DFT results

Within r2SCAN+rVV10 and r2SCAN, AuSbSr₂ in Fm-3m is found to have an electron Frohlich coupling of 0.280, an electron polaron binding of 4.9 meV, an electron polaron mass of 0.18 m_e, a hole Frohlich coupling of 0.242, a hole polaron binding of 4.2 meV and a hole polaron mass of 0.16 m_e.

Within PET-MAD-S 1.6 (machine-learned potential), AgCu₄Sn in F-43m (remark: without LO-TO splitting) is found to have a highest zone-center phonon of 308 cm⁻¹.

Within r2SCAN+U, fluor-buergerite (Al₆B₃FFe₃NaO₃₀Si₆) is found to have an other spins edge below the valence band top of 0.08 eV and an other spins edge above the conduction band bottom of 0.08 eV.

B₂O₆SnV in R-3 (uniaxial [0001] strain of -1.6%) was studied in hybrid DFT (HSE06), where its mean transverse strain equals 0.330 %.

Within r2SCAN+rVV10, monolayer BiOBr on Cu(111) is found to have a unrelaxed work of separation of 0.412 J/m², a spacing of 2.82 Å, a work function of the contact of 5.00 eV and a change of vacuum level on adding the sheet of -0.555 eV.

F₄GaSn in C2/m was studied in DFT (r2SCAN), where its energy above hull equals 126 meV/atom, its cohesive energy equals 4.01 eV/atom, its density equals 4.59 g/cm³ and its formation energy with spin-orbit coupling equals -2.404 eV/atom.

Within HSE06+D3(BJ), B₂C₈HgN₈ in P-3m1 (remark: doubtful) is found to have a hole mass (harmonic mean over directions) of 3.112 m_e.

Ta(110) on Al2O3(100) (β-gallia structure) was studied in r2SCAN+rVV10 (remark: this method failed a lab check: a work of adhesion's change between two substrates), where its work of separation equals 0.79 J/m², its work of adhesion (at most twice the metal's surface energy) equals 0.79 J/m² and its contact angle equals 136 degrees.

Within DFT (r2SCAN), FeLa₂RuSi₄ in Amm2 is found to have a log moment slope with log volume of 1.56 and a hydrostatic bulk modulus of 109 GPa.

Within DFT (r2SCAN), NiOSZn in P6₃mc is found to have a largest spin moment within a sphere of 1.55 μB and a best other order less best altermagnet of -21 meV per magnetic atom.

Al₃Ga₅Se₅Te₃ in P3m1 was studied in DD-r2SCANH, where its theoretical widest gap near the Fermi level equals 1.500 eV and its theoretical gap between filled and empty levels equals 1.500 eV.

Within r2SCAN+rVV10, Br₃Cu₂Rb in Cmcm is found to have a magnetic moment of 0.00 μB per atom.